compound, symmetry, theory, absorption cross section per unit volume of a small sphere in water from 400 to 700 nm [μm²/μm³], absorption cross section per unit volume of a small sphere in water from 700 to 1350 nm [μm²/μm³]
Al4ZnPt3La2, #115, DFT (r2SCAN), 25, 5.3